Computed values

DFT-r2SCAN run on trigonal Sn2CdSe3 in P-3m1 finished: formation energy from the elements = -0.48 eV per atom
DFT-r2SCAN run on trigonal Al2SrH2 in P-3m1 finished: formation energy from the elements = -0.37 eV per atom
HSEsol run on cubic double perovskite InCs2SbBr6 finished: formation energy from the elements = -1.22 eV per atom
DFT-PBE run on rhombohedral Bi2HgNa2Rb2 in R-3m finished: formation energy from the elements = -0.32 eV per atom
DFT-PBE run on BaCaPb in P63/mmc finished: formation energy from the elements = -0.53 eV per atom
DFT-r2SCAN run on hexagonal Nb3SnS6 in P6322 finished: formation energy from the elements = -1.18 eV per atom
DFT-r2SCAN run on hexagonal PtThSb in P63mc finished: formation energy from the elements = -1.15 eV per atom
DFT-PBE run on trigonal Ti3SrBa2O9 in P-3m1 finished: formation energy from the elements = -3.10 eV per atom